PBEsol+SOC predicts that hexagonal CoO (space group P63mc, No. 186) (remark: not the ground state) has a net magnetic moment of 1.13 μB/formula unit.
DFT (r2SCAN) predicts that orthorhombic Al3BC (space group Pnma, No. 62) has a net magnetic moment of 0.00 μB/formula unit.
hybrid DFT (HSE06) predicts that tetragonal Sr2IrNiO6 (space group I4/m, No. 87) (remark: other calculations of this phase find no net moment) has a net magnetic moment of 5.0 μB/formula unit.
r²SCAN+U gives orthorhombic TiVO4 (space group C2221, No. 20) a net magnetic moment of 1.00 μB/formula unit.